First-principles data

| compound | space group | theory | anisotropy constant K [MJ/m³] | magnetocrystalline anisotropy (MCA) [meV per magnetic atom] |
|---|---|---|---|---|
| YVO3 | Imma | r2SCAN + SOC | 0.080 | 0.029 |